Ag₄Au₂In (Cm)
functional: PET-OMAD-S (machine-learned potential)
VRH shear modulus G: 30.51 GPa
Young's modulus (Voigt–Reuss–Hill average): 84.15 GPa
maximum zone-centre vibrational frequency of the computational cell: 151.3 cm-1
mixing energy relative to Ag₆In and Au₆In in the C2/m structure: -35.88 meV/atom
Voigt-Reuss-Hill Poisson ratio ν_VRH: 0.379
isotropic aggregate VP: 3.484 km s⁻¹

La₂SiO₄(CN₂) (P1̄), holes
functional: r²SCAN + SOC
thermopower at 300 K for a doping level of 1e+18 cm⁻³: 637 uV/K
thermopower at 300 K for a doping level of 1e+19 cm⁻³: 439 uV/K
thermopower at 300 K for a doping level of 1e+20 cm⁻³: 242 uV/K
thermopower at 300 K for a doping level of 1e+21 cm⁻³: 66 uV/K

InGeTe (R3̄m)
functional: r²SCAN+rVV10
unsigned quadrupole coupling constant (QCC) of Ge: 17.2 MHz
highest ν_NQR(Ge): 2.87 MHz
EFG Vzz (Te): -5.48 ×10²¹ V/m²
Te-site field-gradient asymmetry parameter: 0.00

Mg₂TeSe (P3m1), Seᵢ
functional: hybrid DFT (HSE06)
(+1/0) thermodynamic transition level above the valence band edge: 0.47 eV
(+1/0) thermodynamic transition level below the conduction band edge: 2.20 eV
(0/-2) thermodynamic transition level above the valence band edge: 1.65 eV
(0/-2) thermodynamic transition level below the conduction band edge: 1.02 eV

MgZrPd₂Ga₂ (P3̄m1)
functional: DFT (r2SCAN)
E_f: -0.7 eV per atom

Eu₃In₂O₇ (Cmc2₁)
functional: DFT (r2SCAN)
g(EF): 1.00 per eV per atom

Cd₂GeAs₄ (Pnma), holes
functional: HSE06 + SOC
(PF/τ)_max (300 K): 6.6 ×10¹⁰ W/(m K² s)
(PF/τ)_max (600 K): 20 ×10¹⁰ W/(m K² s)
(PF/τ)_max (900 K): 33 ×10¹⁰ W/(m K² s)

ZrF4 (P42/m)
functional: DFT (r2SCAN)
elastic shear modulus: 58 GPa
Young modulus: 148 GPa

Ag₂InSnSb₂ (R3m), under uniaxial strain of -2.25% in the [0001] direction
functional: DFT (PBEsol)
lowest zone-centre optic mode frequency (negative when imaginary): 34.89 cm-1

KCe(CO₃)₂ (C2/c)
functional: r²SCAN+U
E_f: -2.4 eV per atom

Li₂Ac₂Sn₃ (Cmcm)
functional: r²SCAN+rVV10
magnetic moment per atom: 0.0 Bohr magnetons per atom

Sr₃FeN₃ (Cmcm), 600 K
functional: DFT (r2SCAN)
percentage ratio of third-order to harmonic forces under classical thermal sampling: 27
percent 4-phonon contribution to τ⁻¹ of heat-carrying phonons: 10
tunnelling contribution as a percentage of thermal conductivity: 15

RuPb₈ (P6̄2m)
functional: vdW-DF2
average volume per atom: 33 A^3/atom

YPt2ZnAl (I-4m2)
functional: DFT (r2SCAN)
ratio of absorption cross-section to particle volume for a small sphere suspended in water at wavelengths of 400 to 700 nm: 26 μm²/μm³
ratio of absorption cross-section to particle volume for a small sphere suspended in water at wavelengths of 700 to 1350 nm: 3.9 μm²/μm³

CsCuO (Cmcm)
functional: r²SCAN+rVV10
me* (DOS): 1.4 m₀
effective density of states for electrons at T = 300 K: 4.2e+19 cm^-3
energy difference between the first and second conduction bands: 0.09 eV
hole eff. mass: 0.80 m₀
density of states effective mass of holes: 2.3 m₀
valence band effective density of states Nv at 300 K: 8.5e+19 cm^-3

CsIn₂ZrCl₈ (P1̄)
functional: r²SCAN+rVV10
EFG Vzz (Cs): -3.83 ×10²¹ V/m²
Cs-site field-gradient asymmetry parameter: 0.89
unsigned quadrupole coupling constant (QCC) of Cs: 0.318 MHz
highest ν_NQR(Cs): 0.062 MHz
EFG Vzz (In): -15.8 ×10²¹ V/m²
In-site field-gradient asymmetry parameter: 0.23

ScHf₆Zr (Amm2)
functional: DFT (r2SCAN)
dip position in the reflection spectrum: 630 nm
reflectivity at the dip: 52 %

Ti₃O₃N₂ (Cm)
functional: DFT (r2SCAN)
C44: 120 GPa
C55: 84.1 GPa
C66: 55.4 GPa
C15: 7.8 GPa
C25: -3.1 GPa
C35: -3.4 GPa

YSc₂InN (P4/mmm)
functional: MACE-MPA-0 (machine-learned potential)
remark: without LO-TO splitting
highest phonon wavenumber at q = 0 (without LO–TO splitting): 390 cm-1

Sr₃LaTa₃O₁₂ (R3m)
functional: hybrid DFT (HSE06)
calculated energy band gap: 4.8 eV

Cu₂STe (P4̄m2)
functional: DFT (PBEsol)
lowest zone-centre optic mode frequency (negative when imaginary): 71.25 cm-1
basal-plane ρe-ph at 300 K: 20.31 μΩ-cm
c-axis resistivity due to electron-phonon scattering at 300 K: 39.81 μΩ-cm
electron-phonon coupling constant λ: 0.483
electronic mean free path at T = 300 K: 6.451 nm

film of YAlO₃(001) on MnTiO₃(101̄4), coincidence cell 2
functional: r²SCAN+rVV10 with HSE06 band edges
hole barrier from YAlO₃ into MnTiO₃: -2.05 eV
electron barrier from MnTiO₃ into YAlO₃: 1.95 eV

Cs₂SiBrCl₅ (I4mm)
functional: r²SCAN+rVV10
in-plane (ab) electron effective mass: 0.64 m₀
effective mass of electrons along the crystallographic c axis: 0.55 m₀

C13H13NO2S (P-1)
functional: r²SCAN+rVV10
me* (DOS): 7.1 m₀
effective density of states for electrons at T = 300 K: 4.7e+20 cm^-3
energy difference between the first and second conduction bands: 0.08 eV
hole eff. mass: 27 m₀
density of states effective mass of holes: 14 m₀
valence band effective density of states Nv at 300 K: 1.3e+21 cm^-3

osmium disilicide (Cmce)
functional: DFT (r2SCAN)
compression modulus: 221 GPa

P-3m1 TiS2(0001) on R-3 CaPdF6(01-12)
functional: r²SCAN+rVV10
interfacial work of separation: 0.25 J m-2
shortest interfacial contact distance: 2.92 Å
interface dipole Δ: -0.27 eV

bixbyite indium sesquioxide, Ti_In–V_O complex
functional: DFT (r2SCAN)
lowest energy found at a separation of 4.78 Å relative to the nearest-neighbor pair (charge state +3): 0.24 eV
lowest energy found at a separation of 4.98 Å relative to the nearest-neighbor pair (charge state +3): 0.13 eV

NbV₄Ga₃ (P4/mmm), double counting: fixed, bands: r2scan, kelvin: 600
functional: r²SCAN+DMFT at 600 K with a fixed double counting, paramagnetic
gap in the paramagnetic DMFT spectral function: 0.0 eV
largest long-lived local moment along one axis in paramagnetic DMFT: 0.55 μB
largest DMFT instantaneous on-site magnetic moment (z component): 1.97 μB

iseite (Mn₂Mo₃O₈), r2SCAN+U relaxed structure
functional: LC-ωPBE
calculated energy band gap: 8.0 eV

Zr₂SeS₃ (C2/m), Hᵢ, in the growth environment that most promotes this defect
functional: r²SCAN+rVV10 with HSE06 band edges
remark: further charges may be stable
E_form at the VBM (q = +1): 0.08 eV
E_form at the VBM (q = -1): 2.60 eV

KCuCoSe₃ (P2₁/m)
functional: DFT (r2SCAN)
Cu–Se nearest-neighbor distance: 2.36 Å
Co–Se nearest-neighbor distance: 2.37 Å
K–Se nearest-neighbor distance: 3.32 Å

köttigite (Zn₃(AsO₄)₂·8H₂O)
functional: r²SCAN+rVV10 and r²SCAN
dimensionless Fröhlich coupling strength for electrons: 1.99
binding energy of the electron polaron: 149 meV
polaron mass for electrons: 0.64 m₀
Frohlich coupling strength for holes: 9.07
average LO phonon energy: 73 meV